Calculated properties

Task: estimate the r²SCAN result for Zr$_{16}$C$_{8}$Te$_{7}$I (P-6m2).
Answer: volume of the conventional unit cell (Z = 1) 586.2 Å³

Q: What does r2SCAN+rVV10 give for CsK$_{2}$Sc$_{9}$Te$_{12}$ (P-31m)?
A: The volume of the conventional unit cell is 708.0 Å³, the number of formula units Z is 1 and the volume per atom is 29.50 Å³.